Simulation summary

triclinic MgCd$_5$HgTe$_7$ [P1], substitutional iodine impurity at the tellurium site (I$_{Te}$) (site 5 of 7), 1 in every 14 substituted / MS-PBEl / calculated widest gap in the density of states around E$_F$: 0.770 eV / calculated energy separation between the highest filled and lowest empty states: 0.000 eV
Ba2Sc3GaO8 [P3] / r²SCAN / calculated bandgap: 3.7 eV
NaLa3GeS7 [P63] / r2SCAN shifted to the HSE06 gap / long-wavelength limit of the optical refractive index n$_∞$: 2.47 / high-frequency dielectric constant: 6.09 / real refractive index (589 nm): 2.61 / zero-frequency electronic birefringence Δn(0): 0.016 / 589 nm birefringence: 0.019 / ν$_d$: 13
monoclinic Ba$_6$Te$_2$Se$_3$S [C2/m], T/K = 300 / r2SCAN+rVV10 / cubic anharmonicity of the forces at classical thermal amplitudes as a percentage of the harmonic term: 19 / 100 × τ$_{4ph}$⁻¹/τ$_{total}$⁻¹ for heat-carrying modes: 10 / tunnelling contribution as a percentage of thermal conductivity: 6
tetragonal WPt$_8$ [I4/mmm] / rev-vdW-DF2 / formation energy per atom: -0.2 eV/atom
2H-WSe$_2$, substitutional rhenium impurity at the tungsten site (Re$_{W}$) / r2SCAN+rVV10 with HSE06 band edges / (1+/0) CTL above the VBM: 1.07 eV / (1+/0) CTL below the CBM: 0.43 eV / (0/1-) CTL above the VBM: 1.39 eV / (0/1-) CTL below the CBM: 0.11 eV
orthorhombic KHg(CN)$_2$I [Cmcm] / r2SCAN and r2SCAN+rVV10 / frequency of the highest polar LO mode: 2238 cm⁻¹
orthorhombic ordered Mg$_{0.5}$Zn$_{0.5}$O [Pmmn], under biaxial strain of +1.5% in the (100) plane / LDA / energy relative to the unstrained structure: 5.031 meV/atom / mean in-plane stress σ$_∥$ (positive = tensile): 5.714 GPa
monoclinic ordered Sn$_{2.5}$Ge$_{0.5}$Si$_2$C [Cm], under biaxial strain of -1% in the (001) plane / GGA-PBEsol / lowest ω$_{opt}$(Γ) (< 0 if imaginary): 52.51 cm⁻¹
Hf3MnCo8 [R3m] / r²SCAN / Hf 5d orbital occupancy per atom: 3.2 / Hf 5d-band center vs. E$_F$ (occupied states): -2.80 eV / Mn 3d orbital occupancy per atom: 5.6 / Mn 3d-band center vs. E$_F$ (occupied states): -2.82 eV / Co 3d orbital occupancy per atom: 7.8 / Co 3d-band center vs. E$_F$ (occupied states): -2.55 eV
orthorhombic Ba$_3$Zn [Cmcm] / r2SCAN+rVV10 / Zn-site V$_{zz}$: -1.94 ×10²¹ V/m² / η of the EFG at Zn: 0.62 / absolute value of eQV_zz/h at the zinc nucleus: 5.72 MHz / highest NQR transition frequency for Zn: 1.61 MHz
trigonal SiO$_2$(01$\bar{1}$1) covered by tetragonal CuAlTe$_2$(110) / r2SCAN+rVV10 with HSE06 band edges / ΔE$_v$ (film relative to the substrate): 3.43 eV / ΔE$_c$ (film relative to the substrate): -2.32 eV